LaCo₁₂ (I4/mmm) was studied in r²SCAN, where its density of states within about 0.4 eV of the Fermi level equals 0.990 states/eV per atom, its spin polarisation near the Fermi level equals -70.14 % and its largest spin moment on one atom equals 1.964 μB.